Computed values

r2SCAN+rVV10 predicts that the (100) surface of Pd(NO3)2 (P21/c) (ending in half a plane of O over O) has a work of cleavage of 24.9 meV/Å^2 and a mean tensile surface stress (τ11 + τ22)/2 of 0.3 N/m.

r2SCAN+rVV10 predicts that AlH2P3O10·2H2O (100) (P2/c, No. 13) (outermost layer H, subsurface H and 2 O) has a work of cleavage of 33.0 meV/Å^2 and a mean tensile surface stress (τ11 + τ22)/2 of -0.2 N/m.